{"compound": "ZrTi2N3", "space_group": "Immm", "method": "r²SCAN", "shear modulus μ [GPa]": 173, "Young modulus [GPa]": 429, "Poisson's ratio (μ)": 0.24, "volumetric mass density [g/cc]": 6.08, "modulus of hydrostatic compression [GPa]": 274, "universal anisotropy factor AU": 0.14}
{"compound": "intermetallic Y2Mg3Co2", "space_group": "Cmmm, orthorhombic", "method": "r²SCAN", "shear modulus μ [GPa]": 28.9, "Young modulus [GPa]": 72.9, "Poisson's ratio (μ)": 0.26, "volumetric mass density [g/cc]": 3.93, "modulus of hydrostatic compression [GPa]": 51.3, "universal anisotropy factor AU": 0.28}
{"compound": "LaAuAl4", "space_group": "Cmcm", "method": "r²SCAN", "shear modulus μ [GPa]": 55.3, "Young modulus [GPa]": 137, "Poisson's ratio (μ)": 0.24, "volumetric mass density [g/cc]": 6.16, "modulus of hydrostatic compression [GPa]": 86.3, "universal anisotropy factor AU": 0.23}
{"compound": "scandium indium oxide (Sc4In2O)", "space_group": "I4/mmm, tetragonal", "method": "r²SCAN", "shear modulus μ [GPa]": 43.5, "Young modulus [GPa]": 111, "Poisson's ratio (μ)": 0.28, "volumetric mass density [g/cc]": 4.93, "modulus of hydrostatic compression [GPa]": 83.1, "universal anisotropy factor AU": 1.2}
{"compound": "MoP2O6", "space_group": "C2/c, monoclinic", "method": "r2SCAN+U", "shear modulus μ [GPa]": 19, "Young modulus [GPa]": 50}
{"compound": "Li6O5AsBr", "space_group": "F-43m, cubic", "method": "r²SCAN", "shear modulus μ [GPa]": 34, "Young modulus [GPa]": 86}
{"compound": "Ca4CN4", "space_group": "Pnma, orthorhombic", "method": "r2SCAN+rVV10", "shear modulus μ [GPa]": 31, "Young modulus [GPa]": 82}
{"compound": "Al9Fe2Si4O24", "space_group": "C2/m, monoclinic", "method": "r2SCAN+U", "shear modulus μ [GPa]": 117, "Young modulus [GPa]": 293, "Poisson's ratio (μ)": 0.25, "volumetric mass density [g/cc]": 3.86, "modulus of hydrostatic compression [GPa]": 197, "universal anisotropy factor AU": 0.42}